{"compound": "CsCuCoF6", "space_group": "C2/c", "system": "(31-1) surface plane", "method": "r2SCAN", "specific surface energy [J/m²]": 0.6}
{"compound": "FeVO(PO4)", "space_group": "C2/c", "method": "r²SCAN+U", "shear modulus of elasticity [GPa]": 73, "tensile modulus [GPa]": 190}
{"compound": "Ag8Zn3In2", "space_group": "P2/m", "method": "r2SCAN", "interband part of Im ε(ω) at a photon energy of 0.5 eV": 145, "interband part of Im ε(ω) at a photon energy of 0.75 eV": 75, "interband part of Im ε(ω) at a photon energy of 1 eV": 50, "interband part of Im ε(ω) at a photon energy of 1.25 eV": 35, "interband part of Im ε(ω) at a photon energy of 1.5 eV": 20, "interband part of Im ε(ω) at a photon energy of 2 eV": 14}
{"compound": "CsMnS2", "space_group": "C2/c", "method": "r²SCAN+rVV10", "electron effective mass along a direction 12° from [001] [m0]": 0.56, "electron mass in a direction 12° away from the perpendicular to the b–c plane [m0]": 1.9, "electron effective mass along b [m0]": 3.6}
{"compound": "Nb5Rh4Pt", "space_group": "P4/mmm", "method": "r2SCAN", "width of the hyperbolic frequency range [eV]": 0.00, "mean interband ε″ (800–2500 nm)": 30}
{"compound": "ErRu2P2", "space_group": "I4/mmm", "method": "r2SCAN", "mean interband ε″ (800–2500 nm)": 22}
{"compound": "Ag2SeI4", "space_group": "I4/m", "system": "fixed Ag2TeI4 cell", "method": "PBEsol", "lowest optical phonon frequency at Γ (imaginary shown as negative) [1/cm]": 35.21, "average ε_∞": 7.124, "polarization-averaged long-wavelength refractive index": 2.669}
{"compound": "monoclinic HfO2", "system": "Ca(Hf)–S(O) pair", "method": "HSE06", "remark": "the host may rearrange around Ca_Hf–S_O(+6); Ca_Hf–S_O(+6) may not be converged; Ca_Hf–S_O(+4) may not be converged", "(+6/+4) thermodynamic transition level above the valence band edge [eV]": 0.39, "(+6/+4) thermodynamic transition level below the conduction band edge [eV]": 5.30}